{"compound": "YMg3Cu3", "space_group": "P63/m", "method": "r2SCAN", "V_zz(Y) [×10²¹ V/m²]": -0.90, "(V_xx − V_yy)/V_zz at the Y site": 0.00, "V_zz(Mg) [×10²¹ V/m²]": 0.49, "(V_xx − V_yy)/V_zz at the Mg site": 0.25, "abs(C_Q) for Mg [MHz]": 2.34, "highest Mg NQR frequency [MHz]": 0.694}
{"compound": "SrRh2Si", "space_group": "Pmmn", "method": "r2SCAN", "V_zz(Sr) [×10²¹ V/m²]": -5.07, "(V_xx − V_yy)/V_zz at the Sr site": 0.93, "abs(C_Q) for Sr [MHz]": 37.4, "highest Sr NQR frequency [MHz]": 5.77, "V_zz(Rh) [×10²¹ V/m²]": -6.90, "(V_xx − V_yy)/V_zz at the Rh site": 0.40}
{"compound": "TaFeCo", "space_group": "Imma", "method": "r2SCAN", "V_zz(Co) [×10²¹ V/m²]": -3.59, "(V_xx − V_yy)/V_zz at the Co site": 0.15, "abs(C_Q) for Co [MHz]": 36.5, "highest Co NQR frequency [MHz]": 7.80}
{"compound": "Y2Ir3Si5", "space_group": "Ibam", "method": "r2SCAN", "V_zz(Y) [×10²¹ V/m²]": 3.92, "(V_xx − V_yy)/V_zz at the Y site": 0.67}